DFT (r2SCAN) gives tetragonal B2 Rh5 Sb1 Y2 (P4/mbm) an energy above the convex hull of 11 meV atom⁻¹, an atomization energy per atom of 5.88 eV per atom, a DOS(EF) of 0.28 per eV per atom, a Sommerfeld parameter γ from the bare DOS at EF of 6.5 mJ/(mol K²), a D_calc of 9.35 g/cm^3 and a SOC-corrected formation energy of -0.836 eV per atom. DFT (r2SCAN) predicts that cubic Ga6 Pt7 Sc4 (Im-3m) has an energy above the convex hull of 0.0 meV atom⁻¹, an atomization energy per atom of 5.38 eV per atom, a DOS(EF) of 0.28 per eV per atom, a Sommerfeld parameter γ from the bare DOS at EF of 11.4 mJ/(mol K²), a D_calc of 11.68 g/cm^3 and a SOC-corrected formation energy of -1.078 eV per atom. DFT (r2SCAN) gives tetragonal Hf1 Nb4 Sb4 (I4/m) an energy above the convex hull of 52 meV atom⁻¹, an atomization energy per atom of 5.07 eV per atom, a DOS(EF) of 0.43 per eV per atom, a Sommerfeld parameter γ from the bare DOS at EF of 9.18 mJ/(mol K²), a D_calc of 8.76 g/cm^3 and a SOC-corrected formation energy of -0.373 eV per atom. DFT (r2SCAN) gives orthorhombic La7 Pd2 S2 (Imm2) an energy above the convex hull of 127 meV atom⁻¹, an atomization energy per atom of 4.87 eV per atom, a DOS(EF) of 0.64 per eV per atom, a Sommerfeld parameter γ from the bare DOS at EF of 16.7 mJ/(mol K²) and a D_calc of 6.58 g/cm^3. r2SCAN+U+rVV10 predicts that trigonal Cl9 Cs3 Cu2 Mn1 (P-3m1) has an energy above the convex hull of 41 meV atom⁻¹, a DOS(EF) of 0.16 per eV per atom, a Sommerfeld parameter γ from the bare DOS at EF of 5.7 mJ/(mol K²) and a D_calc of 4.10 g/cm^3. DFT (r2SCAN) gives YMgCuAg (F-43m) an energy above the convex hull of 50 meV atom⁻¹, an atomization energy per atom of 3.36 eV per atom, a DOS(EF) of 0.67 per eV per atom, a Sommerfeld parameter γ from the bare DOS at EF of 6.32 mJ/(mol K²) and a D_calc of 6.00 g/cm^3. r2SCAN+rVV10 gives orthorhombic Bi4 Te1 Y5 (Immm) an energy above the convex hull of 4 meV atom⁻¹, an atomization energy per atom of 4.69 eV per atom, a DOS(EF) of 0.23 per eV per atom, a Sommerfeld parameter γ from the bare DOS at EF of 5.5 mJ/(mol K²), a D_calc of 7.61 g/cm^3 and a SOC-corrected formation energy of -1.226 eV per atom. r2SCAN+rVV10 predicts that rhombohedral B1 Br2 Zr2 (R-3m) has an energy above the convex hull of 0.0 meV atom⁻¹, an atomization energy per atom of 5.60 eV per atom, a DOS(EF) of 0.24 per eV per atom, a Sommerfeld parameter γ from the bare DOS at EF of 2.85 mJ/(mol K²) and a D_calc of 5.57 g/cm^3. DFT (r2SCAN) predicts that tetragonal Ca1 La2 Zn2 (P4/mbm) has an energy above the convex hull of 46 meV atom⁻¹, an atomization energy per atom of 2.80 eV per atom, a DOS(EF) of 0.87 per eV per atom, a Sommerfeld parameter γ from the bare DOS at EF of 10.25 mJ/(mol K²) and a D_calc of 5.07 g/cm^3. DFT (r2SCAN) predicts that orthorhombic Br3 F3 In2 Np1 (Imm2) has an energy above the convex hull of 214 meV atom⁻¹, an atomization energy per atom of 3.91 eV per atom, a DOS(EF) of 0.51 per eV per atom, a Sommerfeld parameter γ from the bare DOS at EF of 10.71 mJ/(mol K²) and a D_calc of 6.20 g/cm^3. As measured, BaPbO3 (Pm-3m) has a density of 8.3 g/cm³ (perovskite). As measured, BaPbO3 (phase not stated) has a Sommerfeld coefficient of 0.6 mJ/(mol K²) (oxygen-deficient, n-type). DFT (r2SCAN) gives cubic BaPbO3 an energy above the convex hull of 19 meV atom⁻¹, an atomization energy per atom of 4.57 eV per atom, a DOS(EF) of 0.10 per eV per atom, a Sommerfeld parameter γ from the bare DOS at EF of 1.15 mJ/(mol K²), a D_calc of 8.24 g/cm^3 and a SOC-corrected formation energy of -1.846 eV per atom. r2SCAN+U predicts that rhombohedral Ag1 Cl6 Cu2 Ni1 (R-3) has an energy above the convex hull of 64 meV atom⁻¹, a DOS(EF) of 0.59 per eV per atom, a Sommerfeld parameter γ from the bare DOS at EF of 14.0 mJ/(mol K²) and a D_calc of 3.98 g/cm^3. r2SCAN+rVV10 gives monoclinic Ag4 Sb1 Te2 (C2) an energy above the convex hull of 115 meV atom⁻¹, an atomization energy per atom of 2.88 eV per atom, a DOS(EF) of 0.28 per eV per atom, a Sommerfeld parameter γ from the bare DOS at EF of 4.55 mJ/(mol K²), a D_calc of 7.94 g/cm^3 and a SOC-corrected formation energy of 0.048 eV per atom. DFT (r2SCAN) predicts that rhombohedral Ag1 Al2 Au4 Mg1 (R-3m) has an energy above the convex hull of 49 meV atom⁻¹, an atomization energy per atom of 3.53 eV per atom, a DOS(EF) of 0.25 per eV per atom, a Sommerfeld parameter γ from the bare DOS at EF of 4.72 mJ/(mol K²), a D_calc of 12.14 g/cm^3 and a SOC-corrected formation energy of -0.355 eV per atom. DFT (r2SCAN) gives monoclinic Ag5 Cu2 La4 (P2/m) an energy above the convex hull of 56 meV atom⁻¹, an atomization energy per atom of 3.65 eV per atom, a DOS(EF) of 0.73 per eV per atom, a Sommerfeld parameter γ from the bare DOS at EF of 18.9 mJ/(mol K²) and a D_calc of 7.48 g/cm^3. r2SCAN+rVV10 gives tetragonal Br2 Ca2 Cu2 O4 Yb1 (I4/mmm) an energy above the convex hull of 64 meV atom⁻¹, an atomization energy per atom of 4.88 eV per atom, a DOS(EF) of 0.58 per eV per atom, a Sommerfeld parameter γ from the bare DOS at EF of 15.2 mJ/(mol K²), a D_calc of 5.82 g/cm^3 and a SOC-corrected formation energy of -2.217 eV per atom. DFT (r2SCAN) predicts that cubic Cr1 V1 Zn4 (F-43m) has an energy above the convex hull of 16 meV atom⁻¹, an atomization energy per atom of 2.44 eV per atom, a DOS(EF) of 0.47 per eV per atom, a Sommerfeld parameter γ from the bare DOS at EF of 6.60 mJ/(mol K²) and a D_calc of 7.13 g/cm^3. DFT (r2SCAN) predicts that tetragonal B2 La2 N2 Ni1 Rh1 (P-4m2) has an energy above the convex hull of 0.0 meV atom⁻¹, an atomization energy per atom of 6.15 eV per atom, a DOS(EF) of 0.27 per eV per atom, a Sommerfeld parameter γ from the bare DOS at EF of 5.12 mJ/(mol K²) and a D_calc of 7.54 g/cm^3. DFT (r2SCAN) gives orthorhombic Mg3 S4 Sc1 (Cmmm) an energy above the convex hull of 84 meV atom⁻¹, an atomization energy per atom of 4.33 eV per atom, a DOS(EF) of 0.21 per eV per atom, a Sommerfeld parameter γ from the bare DOS at EF of 4.00 mJ/(mol K²) and a D_calc of 2.87 g/cm^3. DFT (r2SCAN) gives CaRhAlSi2 (I-4m2) an energy above the convex hull of 0.0 meV atom⁻¹, an atomization energy per atom of 4.82 eV per atom, a DOS(EF) of 0.25 per eV per atom, a Sommerfeld parameter γ from the bare DOS at EF of 2.90 mJ/(mol K²) and a D_calc of 4.43 g/cm^3. r2SCAN+rVV10 predicts that Bi2Sn2Te5 (P-3m1) has an energy above the convex hull of 27 meV atom⁻¹, an atomization energy per atom of 2.98 eV per atom, a DOS(EF) of 0.04 per eV per atom, a Sommerfeld parameter γ from the bare DOS at EF of 0.90 mJ/(mol K²), a D_calc of 7.04 g/cm^3 and a SOC-corrected formation energy of -0.223 eV per atom. DFT (r2SCAN) predicts that rhombohedral Mo5 Ti2 (R-3m) has an energy above the convex hull of 17 meV atom⁻¹, an atomization energy per atom of 5.49 eV per atom, a DOS(EF) of 0.74 per eV per atom, a Sommerfeld parameter γ from the bare DOS at EF of 12.11 mJ/(mol K²) and a D_calc of 8.74 g/cm^3. DFT (r2SCAN) predicts that triclinic Al11 Fe4 (P-1) has an energy above the convex hull of 24 meV atom⁻¹, an atomization energy per atom of 4.08 eV per atom, a DOS(EF) of 0.19 per eV per atom, a Sommerfeld parameter γ from the bare DOS at EF of 6.8 mJ/(mol K²) and a D_calc of 4.25 g/cm^3. DFT (r2SCAN) gives tetragonal Mg3 Sr1 Y2 (P4/mmm) an energy above the convex hull of 25 meV atom⁻¹, an atomization energy per atom of 2.61 eV per atom, a DOS(EF) of 0.87 per eV per atom, a Sommerfeld parameter γ from the bare DOS at EF of 12.36 mJ/(mol K²) and a D_calc of 3.07 g/cm^3. DFT (r2SCAN) gives NaFeVSe3 (P21/m) an energy above the convex hull of 19 meV atom⁻¹, an atomization energy per atom of 3.90 eV per atom, a DOS(EF) of 0.17 per eV per atom, a Sommerfeld parameter γ from the bare DOS at EF of 2.34 mJ/(mol K²) and a D_calc of 4.85 g/cm^3. DFT (r2SCAN) predicts that tetragonal Cu2 Mg1 Sc1 (P4/mmm) has an energy above the convex hull of 42 meV atom⁻¹, an atomization energy per atom of 3.55 eV per atom, a DOS(EF) of 0.51 per eV per atom, a Sommerfeld parameter γ from the bare DOS at EF of 4.76 mJ/(mol K²) and a D_calc of 5.02 g/cm^3. DFT (r2SCAN) gives orthorhombic Au3 Ge2 (Cmcm) an energy above the convex hull of 126 meV atom⁻¹, an atomization energy per atom of 3.48 eV per atom, a DOS(EF) of 0.36 per eV per atom, a Sommerfeld parameter γ from the bare DOS at EF of 4.25 mJ/(mol K²), a D_calc of 12.89 g/cm^3 and a SOC-corrected formation energy of 0.118 eV per atom. DFT (r2SCAN) gives orthorhombic Ag2 Au3 Sr3 (Cmcm) an energy above the convex hull of 18 meV atom⁻¹, an atomization energy per atom of 3.29 eV per atom, a DOS(EF) of 0.28 per eV per atom, a Sommerfeld parameter γ from the bare DOS at EF of 5.28 mJ/(mol K²), a D_calc of 8.44 g/cm^3 and a SOC-corrected formation energy of -0.617 eV per atom. DFT (r2SCAN) predicts that tetragonal Zn1 Zr4 (I4/m) has an energy above the convex hull of 78 meV atom⁻¹, an atomization energy per atom of 4.90 eV per atom, a DOS(EF) of 0.92 per eV per atom, a Sommerfeld parameter γ from the bare DOS at EF of 10.80 mJ/(mol K²) and a D_calc of 6.70 g/cm^3. DFT (r2SCAN) predicts that orthorhombic Al9 La11 Zn4 (Cmmm) has an energy above the convex hull of 87 meV atom⁻¹, an atomization energy per atom of 3.76 eV per atom, a DOS(EF) of 0.59 per eV per atom, a Sommerfeld parameter γ from the bare DOS at EF of 33.4 mJ/(mol K²) and a D_calc of 5.37 g/cm^3. DFT (r2SCAN) gives TiPd3 (P63/mmc) an energy above the convex hull of 14 meV atom⁻¹, an atomization energy per atom of 4.89 eV per atom, a DOS(EF) of 0.46 per eV per atom, a Sommerfeld parameter γ from the bare DOS at EF of 4.36 mJ/(mol K²) and a D_calc of 10.32 g/cm^3. DFT (r2SCAN) gives triclinic Mo1 V2 W4 (P1) an energy above the convex hull of 14 meV atom⁻¹, an atomization energy per atom of 6.78 eV per atom, a DOS(EF) of 0.45 per eV per atom, a Sommerfeld parameter γ from the bare DOS at EF of 7.35 mJ/(mol K²), a D_calc of 14.68 g/cm^3 and a SOC-corrected formation energy of -0.076 eV per atom.